NiSnO2Cl2 (Pmm2, no. 25)
functional: rev-vdW-DF2
remark: another spin order may be lower
total magnetization per formula unit: 2.00 Bohr magnetons

Cu2GaTiS4 (I-4, no. 82)
functional: DFT-r2SCAN
remark: another spin order may be lower
total magnetization per formula unit: 1.00 Bohr magnetons

Ca3Mn2O7 (Cmc21, no. 36)
functional: DFT-PBEsol
remark: other calculations of this phase find no net moment
total magnetization per formula unit: 6.0 Bohr magnetons

Cr2AsP3 (C2/m, no. 12)
functional: DFT-r2SCAN
total magnetization per formula unit: 0.00 Bohr magnetons

K2ReCl2F4 (R-3, no. 148)
functional: DFT-r2SCAN
remark: the magnetic order is undecided
total magnetization per formula unit: 1.00 Bohr magnetons

Fe3OF5 (C2/m, no. 12)
functional: PBE+U
total magnetization per formula unit: 1.00 Bohr magnetons

Mg7Zn2Fe21O39N (P1, no. 1)
functional: DFT-r2SCAN
total magnetization per formula unit: 65.00 Bohr magnetons

Mn2O3 (Pbca)
functional: DFT-r2SCAN
remark: in its own antiferromagnetic order
total magnetization per formula unit: 0.00 Bohr magnetons

IrFeZn6 (Pmm2, no. 25)
functional: HISS
remark: not the ground state
total magnetization per formula unit: 2.72 Bohr magnetons

AlSiO2(PO4) (I222)
functional: DFT-r2SCAN
total magnetization per formula unit: 0.00 Bohr magnetons

TiOF2 (Cmcm)
functional: r2SCAN+rVV10
total magnetization per formula unit: 0.00 Bohr magnetons

CaIrGa4 (Pmma, no. 51)
functional: DFT-r2SCAN
total magnetization per formula unit: 0.00 Bohr magnetons

NiCu (Pm-3m, no. 221)
functional: DFT-PBE
total magnetization per formula unit: 0.10 Bohr magnetons

Cr5Si (Cmmm, no. 65)
functional: DFT-PBEsol
total magnetization per formula unit: 0.00 Bohr magnetons

BaMnWSnO6 (F-43m)
functional: PBE+U
remark: another spin order may be lower
total magnetization per formula unit: 5.0 Bohr magnetons

Hf2GeO2 (C2/m, no. 12)
functional: DFT-r2SCAN
total magnetization per formula unit: 0.00 Bohr magnetons

CoNiCu (P4/nmm, no. 129)
functional: DFT (LDA)
total magnetization per formula unit: 2.09 Bohr magnetons

TiFeI6 (R3, no. 146)
functional: r2SCAN+rVV10
remark: doubtful; another spin order may be lower
total magnetization per formula unit: 4.0 Bohr magnetons

RuZrVN2 (R3m, no. 160)
functional: DFT-PBEsol
total magnetization per formula unit: 0.14 Bohr magnetons

W2Co3Pt4 (C2/m, no. 12)
functional: DFT-HSE06
total magnetization per formula unit: 4.48 Bohr magnetons

Ca2RhZrO6 (P21/c)
functional: DFT-r2SCAN
total magnetization per formula unit: 1.0 Bohr magnetons

α-hafnium nitride bromide
functional: r2SCAN+rVV10
total magnetization per formula unit: 0.00 Bohr magnetons

CsZnSnF5 (P-1, no. 2)
functional: DFT-r2SCAN
total magnetization per formula unit: 0.00 Bohr magnetons

Mn2NbSi (Fm-3m)
functional: DFT-r2SCAN
total magnetization per formula unit: 5.2 Bohr magnetons

InAl4Sb4As (R3m)
functional: r2SCAN+rVV10
total magnetization per formula unit: 0.00 Bohr magnetons

Cu3TaTe2Se2 (Cmm2, no. 35)
functional: r2SCAN+rVV10
total magnetization per formula unit: 0.00 Bohr magnetons

W2OsB (P212121, no. 19)
functional: DFT-PBE
total magnetization per formula unit: 0.00 Bohr magnetons

Co6Zn2C (P4/mmm, no. 123)
functional: DFT-r2SCAN
remark: another spin order may be lower
total magnetization per formula unit: 7.98 Bohr magnetons

BiMoO4Cl (P21/m, no. 11)
functional: r2SCAN+D4
total magnetization per formula unit: 0.00 Bohr magnetons

La6IrO12 (R-3)
functional: DFT-HSE06
remark: other calculations of this phase find no net moment
total magnetization per formula unit: 3.00 Bohr magnetons

Ca2VO4 (I4/mmm, no. 139)
functional: WC
remark: other calculations of this phase find no net moment
total magnetization per formula unit: 0.82 Bohr magnetons

Ba2GaSn3H (P3m1, no. 156)
functional: r2SCAN+rVV10
total magnetization per formula unit: 0.00 Bohr magnetons